DFT results

DFT (PBEsol) run on RuTiSr₂O₆ (No. 87) finished: net magnetic moment = 1.92 μB/formula unit
DFT (PBEsol) run on V₂BaF₆ (No. 162) (remark: not the ground state) finished: net magnetic moment = 6.00 μB/formula unit